DFT results

## InZn$_{3}$Sr$_{2}$ (space group Fmmm, no. 69)
r²SCAN results
fraction of daylight transmitted by a 10-nm-thick film: 57 %
energy width ΔE of the hyperbolic window: 0.00 eV
average interband ε₂ between 800 and 2500 nm: 31

## ErMn2Si2 (space group I4/mmm), (112) surface
r²SCAN results
work function φ: 4.02 eV

## Ga3AlP4 (space group I-42m), Mg on Ga's site, site 4d at 0 0.5 0.25
HSE06 results
(0/−) level relative to the valence band maximum: 0.07 eV
(0/−) level's depth below the conduction band minimum: 2.22 eV

## titanium lead oxide glass (Ti$_{0.61}$Pb$_{0.39}$O$_{1.61}$)
r2SCAN+rVV10 results
remark: a learned potential made the glass; this method failed its lab check; its conductivities tend to be low
Allen-Feldman thermal conductivity at 100 K: 0.335 W/m-K
Allen-Feldman thermal conductivity at 150 K: 0.473 W/m-K
Allen-Feldman thermal conductivity at 200 K: 0.574 W/m-K
Allen-Feldman thermal conductivity at 250 K: 0.645 W/m-K
Allen-Feldman thermal conductivity at 400 K: 0.760 W/m-K
Allen-Feldman thermal conductivity at 500 K: 0.795 W/m-K

## Ga$_{2}$CuAu$_{4}$Mn (space group P4/mmm, no. 123), using the MnRh$_{4}$CuGa$_{2}$ cell parameters
PBEsol+DMFT results
calculated band-gap energy: 0.00 eV

## GaAs, Te$_{As}$–Mg$_{Ga}$ pair
r²SCAN results
pairing energy (Mg$_{Ga}$′ + Te$_{As}^{•}$ ⇌ (Mg$_{Ga}$-Te$_{As}$)$^{×}$, positive if bound): 0.44 eV

## benitoite-type MgKP$_{3}$O$_{9}$, V$_{K}$, at the chemical potential limit most favorable to the defect
r2SCAN with HSE06 band edges results
remark: further charges may be stable
defect formation energy with E$_{F}$ halfway between the VBM and CBM: -0.51 eV

## HfSeTe (space group P3m1, no. 156), biaxially strained by +2% in the (0001) plane
r2SCAN+D3(BJ) results
(0001) out-of-plane strain: -0.941 %

## TaHfSrNaO$_{6}$ (space group Pc, no. 7)
r²SCAN results
net spin moment: 0.00 Bohr magnetons per atom

## ZrAg$_{3}$Y$_{3}$Se$_{8}$ (space group R-3m, no. 166)
r2SCAN+rVV10 results
∂E$_{g}$/∂p: -40.4 meV/GPa
calculated derivative of the band gap with respect to ln V: 2.26 eV
calculated dE_g^dir/d ln V: 2.23 eV
inverse volume compressibility: 56.1 GPa

## C$_{8}$H$_{7}$Cl$_{2}$N$_{3}$S (space group P-1, no. 2)
r2SCAN+rVV10 results
mean atoms-in-molecules (AIM) charge on C: 0.22 e
mean atoms-in-molecules (AIM) charge on H: 0.26 e
mean atoms-in-molecules (AIM) charge on N: -0.98 e
mean atoms-in-molecules (AIM) charge on S: -0.10 e
mean atoms-in-molecules (AIM) charge on Cl: -0.25 e

## AuGeS (space group Pmn2$_{1}$, no. 31), T = 600 K
r²SCAN results
remark: metallic, and in good metals electrons carry most of the heat; the lattice part leaves out scattering by electrons, so may be too high
lattice thermal conductivity along the a axis within a single 100 nm grain: 1.3 W/m-K
lattice thermal conductivity κ$_{L}$ of an individual 100 nm crystallite along the b axis: 0.99 W/m-K
lattice thermal conductivity κ$_{L}$ of an individual 100 nm crystallite along the c axis: 1.4 W/m-K

## Fddd SrN$_{6}$(001)/P6$_{3}$/mmc MgMoN$_{2}$(10-12)
r2SCAN+rVV10 results
work of separation: 0.893 J/m2
shortest interatomic distance across the interface: 2.24 Å
interfacial dipole: 0.425 eV

## UTl$_{2}$O$_{6}$ (space group P321, no. 150)
HSE06 results
calculated band-gap energy: 2.51 eV

## SrSeF (space group Immm)
r²SCAN results
distance between nearest selenium atoms: 2.36 Å
minimum strontium–fluorine bond distance d$_{min}$: 2.46 Å

## Al$_{2}$Eu$_{2}$SrGe$_{4}$ (space group C2/m, no. 12)
r²SCAN results
4d-projected local density of states at the Fermi level per eV per strontium atom: 0.040
5d-projected local density of states at the Fermi level per eV per europium atom: 0.081
4f-projected local density of states at the Fermi level per eV per europium atom: 0.41
3p-projected local density of states at the Fermi level per eV per aluminum atom: 0.013
4s-projected local density of states at the Fermi level per eV per germanium atom: 0.003
4p-projected local density of states at the Fermi level per eV per germanium atom: 0.059